| formula | symmetry | theory | ΔE to next VB (same spin) [eV] |
|---|---|---|---|
| K2TcI4Cl2 | C2/m | r2SCAN+rVV10 | 0.31 |